Computed values

PBEsol predicts that hexagonal TiAgAl2 in P-6m2 (remark: doubtful) has a free-carrier plasma energy in the c direction of 2.010 eV. PBEsol predicts that rhombohedral Y2C in R-3m (+1.5% axial strain in the [0001] direction) (remark: doubtful) has a free-carrier plasma energy in the c direction of 1.714 eV.